Calculated properties

r2SCAN+rVV10 predicts that C16H12CdN2O8 [P2/c] has a hydrostatic bulk modulus of 12.5 GPa. r2SCAN with HSE06 band edges predicts that a germanium vacancy defect in Ca4GeP4 [P4_2/nmc, No. 137] (under the most favorable growth conditions for the defect) (remark: further charges may be stable) has a formation energy with Fermi level at valence band top (charge +4) of 1.09 eV, a formation energy with Fermi level at valence band top (charge +3) of 0.63 eV, a formation energy with Fermi level at valence band top (charge +2) of 0.43 eV, a formation energy with Fermi level at valence band top (charge 0) of 1.77 eV, a formation energy with Fermi level at valence band top (charge -1) of 2.93 eV and a formation energy with Fermi level at valence band top (charge -2) of 3.74 eV. HSE06 gives N migration by the vacancy mechanism in La2O3 [P-3m1] (hexagonal, on O's site, paired with a vacancy of O, charge -1) (remark: At the highest saddle the closed shell isn't the lowest electronic state) a migration barrier (within the (0 0 1) plane) of 2.01 eV and a top of the highest hop in which the guest moves of 2.01 eV. r2SCAN gives Rh2Zr2O7 [Fd-3m, No. 227] a magnetic moment of 0.00 μB per atom. HSE06 predicts that YFeF6 [Fm-3m, No. 225] has a theoretical band gap of 5.69 eV. r2SCAN gives α-cuprous tetrachloroaluminate an elastic constant (C11) of 21.0 GPa, an elastic constant (C12) of 6.6 GPa, an elastic constant (C13) of 14.8 GPa, an elastic constant (C33) of 29.8 GPa, an elastic constant (C44) of 12.9 GPa and an elastic constant (C66) of 5.9 GPa. r2SCAN with HSE06 band edges predicts that the zirconium self-interstitial in Sr6ZrO8 [Fm-3m, No. 225] (under the most favorable growth conditions for the defect) has a formation energy with Fermi level at valence band top (charge +2) of -5.31 eV, a formation energy with Fermi level at valence band top (charge +1) of -0.75 eV, a formation energy with Fermi level at valence band top (charge 0) of 3.59 eV and a formation energy with Fermi level at valence band top (charge -1) of 8.64 eV. r2SCAN predicts that Pm5Re2O12 [C2/m, No. 12] (remark: 4f levels left out) has an energy above hull of 15 meV/atom, a density of 7.94 g/cm³, a net moment without 4f moments of 0.00 μB per formula unit and a formation energy with spin-orbit coupling of -3.068 eV/atom. r2SCAN predicts that Ag2MgSiTe4 [I-4, No. 82] has a density of 5.17 g/cm³, an energy above competing phases of 6 meV/atom and a cohesive energy of 2.99 eV/atom. r2SCAN+rVV10 predicts that Cs2AgU3Se8 [Cm] has a volume of 35.7 Å³ per atom. r2SCAN gives Ta4GaP [P4/mcc, No. 124] a shear modulus of 108 GPa, a Young's modulus of 278 GPa, a Poisson ratio of 0.29, a density of 14.2 g/cm³, a hydrostatic bulk modulus of 218 GPa and a universal anisotropy index of 0.09. GLLB-SC gives Sc2S2Te [Immm, No. 71] an electron effective mass of 0.66 electron masses.